Computed values

Crystal, Space group, Theory, Result
BiCuO₂, P2₁/m, SevenNet-0 (machine-learned potential), unit-cell volume 134.9 Å³; number of atoms in the cell 8
AuPtTi, P4/nmm, r2SCAN+rVV10, unit-cell volume 95.93 Å³; number of formula units Z 2
Ga2AlB2P5, R3m, PBEsol, "unit-cell volume (hexagonal axes, Z = 3) 498.5 Å³; volume per atom 16.62 Å³"
AuBiO4, I-4, LDA, unit-cell volume (12 atoms) 178.9 Å³